Simulation summary

SCAN gives zinc-blende cadmium telluride a shear modulus of a randomly oriented polycrystal of 14.7 GPa, a polycrystalline Young's modulus E of 39.2 GPa, an aggregate Poisson's ratio of 0.337, a c11 of 52.2 GPa, a c12 of 34.2 GPa and a c13 of 34.2 GPa. When it is measured, the shear modulus is 13.9 GPa (polycrystal), the Young's modulus is 36.5 GPa (polycrystal, 298 K, hot-pressed), the Poisson's ratio is 0.41 (zincblende), the C11 is 55.7 GPa (zincblende) and the C12 is 36.7 GPa (cubic). r2SCAN gives tetragonal Ge2Th3 (P4/mbm, #127) a hyperbolic bandwidth of 0.00 eV and an avg. Im ε_inter for λ from 800 to 2500 nm of 47. r²SCAN+U gives triclinic Fe2GeO5 (P-1, #2) a bulk modulus of 143 GPa. r2SCAN gives monoclinic IrLaMg3 (P21/m, #11) a single-crystal elastic constant C44 of 10.0 GPa, a single-crystal elastic constant C55 of 20.0 GPa, a single-crystal elastic constant C66 of 23.6 GPa, a single-crystal elastic constant C15 of 4.0 GPa, a single-crystal elastic constant C25 of -1.9 GPa and a single-crystal elastic constant C35 of -4.3 GPa. MACE-MPA-0 (machine-learned potential) gives tetragonal HfTe (I41md, #109) (+4.5% shear strain between [110] and [001]) (remark: without LO-TO splitting) a top zone-centre optical mode of 167 1/cm. r²SCAN+rVV10 gives amorphous Sb58Se27S15 (remark: a learned potential made the glass) a gravimetric density of 5.346 g cm⁻³, a Young modulus of 24.575 GPa, an average coordination number of 2.713, a mean bond length ⟨d⟩ of 2.713 Å and an E_form of -0.079 eV atom⁻¹. HSE06 gives monoclinic AsLa3O3(10-2) (C2/m, #12) (LaO3 termination above La, from the bulk band edges) an E_vac − E_CBM of 1.2 eV. HLE17 predicts that MgInAlSe2S2 (C2) has an electron band mass of 0.35 m₀.